First-principles data

rhombohedral AsSb₂S₄ (space group R3̄m, #166) by rVV10 => cell volume V (hexagonal axes, 21 atoms) 501.6 Å³
orthorhombic Ga₆AlN₃Sb₄ (space group Imm2, #44) by DFT-PBEsol => conventional cell volume (28 atoms) 559.1 Å³
tetragonal Sc₅Ni₂Sb (space group I4/mcm, #140) by DFT-r2SCAN => unit cell volume 634.2 Å³, number of atoms in the cell 32, volume per atom 19.82 Å³
monoclinic NdGaTe₂ (space group P2₁/m, #11) by r2SCAN+rVV10 => volume of the unit cell (Z = 2) 225.7 Å³
trigonal Si₂GeSn (space group P3m1, #156) by DFT-PBE => conventional cell volume 199.2 Å³, number of formula units Z 2
tetragonal K₂Ta₂WO₉ (space group P4mm, #99) by DFT-r2SCAN => volume of the conventional unit cell 184.1 Å³, number of atoms in the cell 14
NiTa2O6 (space group P42/mnm) by DFT-r2SCAN => cell volume V (Z = 2) 203.7 Å³
orthorhombic CdZnSeS (space group Pna2₁, #33) by DFT-r2SCAN => unit cell volume (16 atoms) 382.4 Å³, volume per atom 23.90 Å³
triclinic Fe₈Ga₂AlZn (space group P1̄, #2) by DFT-PBEsol => unit-cell volume (Z = 1) 141.3 Å³
Ni3Ga2In (space group P4/mmm) by DFT-r2SCAN => volume of the unit cell (Z = 1) 78.06 Å³
hexagonal Pd₂Si (space group P6₃/mmc, #194) by rev-vdW-DF2 => volume of the conventional unit cell (6 atoms) 85.20 Å³
cubic SrMgIn₂ (space group Fm3̄m, #225) by vdW-DF-cx => unit cell volume 442.9 Å³, number of formula units Z 4
orthorhombic La₂Cu₂Zn (space group Immm, #71) by PET-OMat-S (machine-learned potential) => unit cell volume 220.1 Å³, number of formula units Z 2
cubic BAs (space group F-43m) by DFT-PBE => cell volume V (8 atoms) 111.9 Å³
cubic Au₄Ca₄Bi₃Sb (space group P4̄3m, #215) by vdW-DF-cx => cell volume V 324.2 Å³, number of atoms in the cell 12, volume per atom 27.02 Å³
tetragonal HfTiV₄H₈ (space group I4̄, #82) by DFT-PBE => volume of the unit cell 220.9 Å³, number of formula units Z 2
monoclinic TiSn₂TaS₈ (space group P2/m, #10) by r2SCAN+D3(BJ) => unit-cell volume (12 atoms) 259.5 Å³
Cu3NbSe4 (space group I-42m) by DFT-r2SCAN => cell volume V 348.5 Å³, number of atoms in the cell 16, volume per atom 21.78 Å³
orthorhombic Pt₄Ag₄MgPb₃ (space group Pmm2, #25) by DFT (LDA) => unit-cell volume 223.6 Å³, number of atoms in the cell 12
rhombohedral Cd₂SiGeO₆ (space group R3, #146) by DFT-r2SCAN => unit-cell volume (hexagonal axes, 30 atoms) 327.2 Å³
hexagonal NaNbS₂ (space group P6₃/mmc, #194) by r2SCAN+rVV10 => cell volume V (Z = 2) 140.7 Å³
MgZnTe2 (space group Pm) by DFT-r2SCAN => unit cell volume 497.8 Å³, number of atoms in the cell 16
Ga3In2SbN3As3 (space group P31m) by MACE-MPA-0 (machine-learned potential) => unit cell volume (12 atoms) 253.6 Å³
monoclinic Al₈Te₂Se₃S₃ (space group Cm, #8) by rev-vdW-DF2 => unit-cell volume 814.1 Å³, number of atoms in the cell 32
tetragonal Co₃RuPd₄Si₄ (space group I4̄2m, #121) by r2SCAN+rVV10 => conventional cell volume 312.3 Å³, number of atoms in the cell 24
ullmannite-type IrSbSe by DFT-r2SCAN => unit cell volume (Z = 4) 241.8 Å³
cubic ZrAu₂Al (space group Fm3̄m, #225) by PET-OMAD-S (machine-learned potential) => unit-cell volume 282.9 Å³, number of formula units Z 4, volume per atom 17.68 Å³
orthorhombic AuNCO (space group Cmcm, #63) by vdW-DF3-opt2 => cell volume (16 atoms) 248.9 Å³
orthorhombic Pb₂InTe₂Br (space group Cmcm, #63) by r2SCAN+rVV10 => unit cell volume 1617 Å³, number of atoms in the cell 48, volume per atom 33.68 Å³
Zn2SSe (space group P3m1) by DFT-PBE => conventional cell volume (12 atoms) 261.2 Å³
cubic In₄As₃N (space group Pm3̄m, #221) by DFT-HSE06 => cell volume V (8 atoms) 164.6 Å³
Li2SbTe (space group Amm2) by DFT-r2SCAN => unit cell volume (8 atoms) 199.4 Å³